Calculated properties

## C2H8FN4O4P (Cc)
r2SCAN+rVV10 results
mean Bader charge (C): 1.94 e
mean Bader charge (H): 0.53 e
mean Bader charge (P): 3.88 e
mean Bader charge (O): -1.46 e
mean Bader charge (N): -1.33 e
mean Bader charge (F): -0.85 e

## BaYAgTe3 (P21/m)
r2SCAN+rVV10 results
field gradient Vzz (Y): -1.95 ×10²¹ V/m²
field gradient's asymmetry (Y): 0.52

## eta-Ti3N2
HISS results
lowest optical phonon at the zone centre (negative if imaginary): 177.9 cm⁻¹

## CuSiO3 (copper metasilicate) (Pmma), under uniaxial strain of +3% in the [010] direction
rVV10 results
remark: not the ground state
largest spin moment on one atom: 0.665 μB
energy relative to the unstrained cell: 10.23 meV/atom
uniaxial stress, positive in tension: 9.245 GPa

## Zn4MnTe5 (Cm)
r2SCAN+rVV10 results
mean Bader basin volume (Zn): 16.9 Å³
mean Bader basin volume (Mn): 17.0 Å³
mean Bader basin volume (Te): 40.4 Å³

## ordered Cd0.75Hg0.25S0.25Se0.75 (P3m1)
HLE17 results
hole mass (harmonic mean over directions): 0.332 m_e

## ordered LiTa0.125Nb0.875O3 (R3), substitutional nitrogen on the oxygen site (N_{O}), Wyckoff site 9b, x = 0.15, y = 0.67, z = 0.72
DD-RSH-CAM results
transition level above valence band (+3/+2): 2.87 eV
transition level below conduction band (+3/+2): 3.34 eV

## SrCaAg2 (P4/mmm)
r2SCAN results
plasma frequency: 5.71 eV
rms Fermi velocity: 6.71 ×10⁵ m/s
resistivity times mean free path: 11.1 ×10⁻¹⁶ Ω m²
lowest plasma frequency: 5.29 eV
highest plasma frequency: 5.91 eV
resistivity times mean free path along best axis: 10.7 ×10⁻¹⁶ Ω m²

## Hf2Pt9Ge (P4/mmm)
r2SCAN results
interband ε2 (0.5 eV): 15
interband ε2 (0.75 eV): 17
interband ε2 (1 eV): 21
interband ε2 (1.25 eV): 24
interband ε2 (1.5 eV): 36
interband ε2 (2 eV): 34

## HfCoRhZn (F-43m)
r2SCAN results
computed band gap with spin-orbit coupling: 0.00 eV

## ordered ZrTiGe0.5Si0.5 (P4mm)
r2SCAN results
elastic constant (C11): 187 GPa
elastic constant (C12): 129 GPa
elastic constant (C13): 68.8 GPa
elastic constant (C33): 282 GPa
elastic constant (C44): 86.0 GPa
elastic constant (C66): 130 GPa

## FePdCl5 (C2/c)
r2SCAN+U+rVV10 results
exfoliation energy: 12.8 meV/Å²
exfoliation energy: 59 meV/atom
exfoliation energy without relaxing the layer: 15.8 meV/Å²
layer ionisation energy: 7.83 eV

## CaIrP (I41md)
r2SCAN results
interband ε2 (3 eV): 9.2
interband ε2 (5 eV): 4.0

## BaTe3 (P-421m)
r2SCAN results
computed least direct gap: 1.16 eV

## SnP2S6 (R3)
PBE results
energy of formation: -0.28 eV/atom

## SrZn2Sb2 (P-3m1)
r2SCAN+rVV10 results
absorption of a small sphere in water (400 to 700 nm): 5.6 μm²/μm³
absorption of a small sphere in water (700 to 1350 nm): 0.80 μm²/μm³

## Y3NiIr2Al3 (P-62m)
r2SCAN results
electrons per atom (filled shells, Al 3p): 2.3
band centre from the Fermi level (filled shells, Al 3p): -2.93 eV

## rhombohedral germanium telluride
r2SCAN + SOC results
valence spin splitting: 180 meV
conduction spin splitting: 40 meV
conduction spin splitting coefficient α: 0.95 eV Å

## ordered In0.75Al0.25Sb (P-43m)
r2SCAN, of the electrons alone, at long wavelengths results
refractive index: 3.651
birefringence: 0.000

## Hf3TaV8 (P3m1)
r2SCAN results
states at Fermi level with spin-orbit coupling: 1.28 per eV per atom
cohesive energy with spin-orbit coupling: 5.23 eV/atom

## a-BN:H (45 at.% B, 40 at.% N and 15 at.% H, ρ = 2.411 g/cm³)
r2SCAN+rVV10 results
remark: a learned potential made the glass
Young's modulus: 255 GPa
mean coordination: 3.42
mean bond length: 1.508 Å
formation energy: -0.725 eV/atom
pressure: 3.4 GPa

## Sr10Bi3Sb3 (P-62m)
r2SCAN+rVV10 results
electrons per atom (filled shells, Sb 5p): 4.9
band centre from the Fermi level (filled shells, Sb 5p): -2.33 eV

## double perovskite Sr2YOsO6, temperature: 300 K
r2SCAN results
lattice thermal conductivity: 3.5 W/(m K)
isotopically pure lattice thermal conductivity: 3.5 W/(m K)
lattice thermal conductivity in 100 nm grains: 2.5 W/(m K)
lattice thermal diffusivity: 1.4 mm²/s
isochoric heat capacity: 2.44 MJ/(m³ K)
heat capacity weighted anharmonic linewidth percent of frequency: 2.4

## BaMn2O3 (Immm)
r2SCAN+U results
energy of formation: -2.31 eV/atom